Computed values

Ni3Sn-type CdMg3 / MS2 / conventional cell volume: 170.0 Å³ / number of formula units Z: 2 / volume per atom: 21.25 Å³
hexagonal Ga2La (#191) / DFT-PBEsol / volume of the conventional unit cell: 69.24 Å³ / number of formula units Z: 1
hexagonal AlRhPu (#189) / DFT-r2SCAN (remark: not the ground state) / volume of the unit cell: 172.1 Å³ / number of formula units Z: 3
orthorhombic Mn2CrSi6 (#21) / DFT-PBE / volume of the conventional unit cell: 425.5 Å³ / number of atoms in the cell: 36 / volume per atom: 11.82 Å³
rhombohedral DyLi3S3 (#148) / DFT-r2SCAN / conventional cell volume (hexagonal axes): 808.9 Å³ / number of formula units Z: 6 / volume per atom: 19.26 Å³
NiAs-type MgTe (#194) / DFT-HSE06 / cell volume V (Z = 2): 104.3 Å³ / volume per atom: 26.09 Å³
TiWTe8 (P422) / MACE-MPA-0 (machine-learned potential) / conventional cell volume (Z = 1): 291.2 Å³
hexagonal RbKS (#194) / DFT-r2SCAN / unit-cell volume: 186.8 Å³ / number of atoms in the cell: 6 / volume per atom: 31.13 Å³